Simulation summary

Calculations on RhSeSO8 [Cm] with r2SCAN+D3(BJ) (remark: another spin order may be lower) yield a total magnetic moment per formula unit of 1.00 μB.